Simulation summary

| Compound | Symmetry | Case | Functional | Remark | Result | experiment |
|---|---|---|---|---|---|---|
| Na4Li5(BO3)3 | C2/c | at T = 300 K | r2SCAN | - | lattice thermal conductivity κL of an individual 100 nm crystallite along the a axis 1.6 W/m-K; lattice thermal conductivity along the b axis within a single 100 nm grain 1.3 W/m-K; lattice contribution to the thermal conductivity along c within one grain of size 100 nm 1.6 W/m-K | - |
| Ge2Se3 | R-3m | at 300 K | r²SCAN+rVV10 | - | phonon frequency below which 50% of the heat is carried for a grain size of 100 nm 64 1/cm; phonon frequency below which 90% of the heat is carried for a grain size of 100 nm 124 1/cm | - |
| Mg8AuZn2 | Immm | - | r2SCAN | - | width of the hyperbolic region 0.00 eV; avg. Im ε_inter for λ from 800 to 2500 nm 38 | - |
| CoGe2 | P42/mnm | - | AM05 | - | cell volume per atom 16.2 Å3/atom | - |
| NaCrSe2 | P-3m1 | - | PBEsol+DMFT | - | long-time d-shell moment in the paramagnet (maximum over sites) 3.197 μB; maximum instantaneous local moment of a d shell 3.396 μB | - |
| Zr4TiIn3 | I4/mmm | - | r2SCAN | - | mean Zr Bader volume 19.2 Å^3; mean Ti Bader volume 16.5 Å^3; mean In Bader volume 26.6 Å^3 | - |
| SrMgSbH | P3m1 | - | HSE06 | - | cell volume per atom 23.5 Å3/atom | - |
| Bi3FeO6(010) surface | Cmc2_1 | 2 O termination above O, from the bulk band edges | r²SCAN+U | - | surface electron affinity (EA) 3.75 eV | - |
| CaCu2P2(101) surface | I4/mmm | a half-occupied layer of Ca termination above Cu | r2SCAN | - | work function Φ 1.97 eV | - |
| Mg2SeTe | I-42d | P = 4.5 GPa | r2SCAN | - | lowest optical-branch frequency at the BZ center (negative for an imaginary mode) 55.09 1/cm; isotropic average of the lattice thermal conductivity tensor at 300 K 6.192 W/m-K; lattice contribution to the thermal conductivity normal to the c axis at 300 K 6.287 W/m-K; lattice thermal conductivity κL along c at 300 K 6.000 W/m-K; isotopically pure lattice thermal conductivity κ_pure at 300 K, averaged over x, y and z 6.397 W/m-K | - |
| Zn2SnSiAs4 | I-4 | point defect Ce_Zn, 2c lattice site at (0, 0.5, 0.25) in reduced coordinates | r²SCAN with HSE06 band edges | further charges may be stable | E_ZPL (hole capture, initial charge -1) 1.18 eV; Franck-Condon shift dFC for capture of a hole by a center of charge -1 0.95 eV; mean phonon energy of the q → q + 1 hole-capture transition with q = -1 10 meV; lower limit of the Huang-Rhys parameter for hole capture at q = -1 97.6; classical nonradiative hole-trapping barrier (defect charge -1 before capture) 0.01 eV | - |
| interface between Ta(110) and polar orthorhombic hafnia-structured HfO2(100) | - | - | r²SCAN+rVV10 | this method failed a lab check: a work of adhesion's change between two substrates | ideal work of separation 2.56 J/m²; work of adhesion (capped at twice the metal surface energy) 2.56 J/m²; equilibrium contact angle 95.9 degrees | - |
| FeZnSb2 | P-3m1 | - | r2SCAN | - | cell volume per atom 20.7 Å3/atom | - |
| NaIn2GaF6 | Fm-3m | - | r²SCAN with spin–orbit coupling | - | bandgap (r2SCAN, SOC included) 3.45 eV | - |
| C10H22MnN4O16P4 | P-1 | - | HSE06 | - | theoretical smallest direct band-gap energy Eg,dir 4.78 eV | - |
| Cu2CoF6 | C2/m | - | r²SCAN+U | - | energy above the convex hull 69 meV per atom; crystal density 4.58 g/cm3 | - |
| C12H18P2O5 | P1 | P = 1.5 GPa | CAM-B3LYP | - | theoretical lowest direct band-gap energy E_dir 5.658 eV | - |
| Y2Ir3CuGa4 | P-4m2 | - | r2SCAN | - | cell volume per atom 17.6 Å3/atom | - |
| Pt2ThSe4 | P42/mmc | - | r2SCAN | - | crystal density 9.09 g/cm3; formation energy with respect to competing phases 21 meV per atom; E_coh 4.99 eV atom⁻¹ | - |
| PbTiO3 | R-3 | at T = 300 K | r²SCAN+rVV10 | - | phonon thermal conductivity along the a axis 6.5 W/m-K; lattice contribution to the b-axis thermal conductivity 6.5 W/m-K; κL along c 1.5 W/m-K | PbTiO3 (P4mm): thermal conductivity = 2 W/(m K) (single crystal) |
| Rb2MnTe2 | Ibam | - | r²SCAN+rVV10 | - | r.m.s. amplitude of vibration of rubidium parallel to the a axis at 298 K 0.175 Å; rms vibrational amplitude of Rb in the b direction at 298 K 0.172 Å; root-mean-square displacement of rubidium along the c axis at 298 K 0.160 Å; r.m.s. amplitude of vibration of manganese parallel to the a axis at 298 K 0.142 Å; rms vibrational amplitude of Mn in the b direction at 298 K 0.144 Å; root-mean-square displacement of manganese along the c axis at 298 K 0.136 Å | - |
| SrMgAu11 | C2/m | - | r2SCAN | - | number of 5d electrons per gold atom in filled states 9.8; occupied Au 5d band centre relative to EF -4.36 eV | - |
| LuZn3P3 | P6_3/mmc | - | r²SCAN shifted to the HSE06 gap | - | theoretical energy difference ΔE (absorption onset minus band gap) 1.34 eV; energy at which direct absorption first reaches 10 per micrometre 2.54 eV; α_direct at λ = 589 nm 0.00 per μm; ideal solar cell efficiency η (thickness L = 0.5 μm, direct absorption) 5.3 % | - |
| Si4CN3 | Cmmm | - | RPA@r²SCAN | - | enthalpy of formation 0.46 eV atom⁻¹ | - |
| YMo2N5 | C2 | - | r²SCAN+rVV10 | - | crystal density 6.79 g/cm3; formation energy with respect to competing phases -81 meV per atom; E_coh 6.03 eV atom⁻¹ | - |
| Rb2P3 | Fmmm | p-type transport | r²SCAN with spin–orbit coupling | The undoped crystal's own electrons and holes change the coefficient by 10 μV/K or more up to 10¹⁸ per cm³ at 900 K, and the second set's often at heavier doping and lower temperature too. Those values hang on the gap, and on giving electrons and holes the same relaxation time. r2SCAN usually makes a gap too narrow. HSE06 gives these bands a gap of 1.35 eV | Seebeck coefficient (1e+18 cm⁻³ doping, 300 K) 478 μV/K; Seebeck coefficient (1e+19 cm⁻³ doping, 300 K) 283 μV/K; Seebeck coefficient (1e+20 cm⁻³ doping, 300 K) 115 μV/K; Seebeck coefficient (1e+21 cm⁻³ doping, 300 K) 33 μV/K | - |
| ZnVO(AsO4) | Pnma | - | r2SCAN | - | average Bader charge of Zn 1.38 e; average Bader charge of V 1.96 e; average Bader charge of As 2.83 e; average Bader charge of O -1.23 e | - |
| CuGaSiSe4 | I-4 | at T = 600 K | r2SCAN | - | phonon frequency below which 50% of the heat is carried for a grain size of 100 nm 44 1/cm; phonon frequency below which 90% of the heat is carried for a grain size of 100 nm 70 1/cm | - |
| CaCoPN | P4/nmm | - | r2SCAN | - | modulus of the nitrogen nuclear quadrupole coupling e²Qq/h 0.787 MHz; highest NQR transition frequency for N 0.590 MHz | - |
| Pm-3m VTc(110) on P63/mmc AgAlO2(10-10) | - | - | r²SCAN+rVV10 with HSE06 band edges | this method failed a lab check: a barrier's change between two metals on one substrate | electron Schottky barrier 0.578 eV; hole Schottky barrier 2.30 eV | - |
| substitutional Mg on the Ga site at the Pt(110)/β-Ga2O3(100) interface | - | sheet concentration of 1.89×10¹⁴ atoms/cm² | r2SCAN | the reference site may not be converged; a lone dopant may differ; an idealized interface; this method failed its lab check on Si and Ge | segregation energy relative to bulk β-Ga2O3 -1.41 eV | - |
| B0.923Ga0.077P | F-43m | substitutionally disordered alloy | r2SCAN | - | enthalpy of formation -0.42 eV atom⁻¹ | - |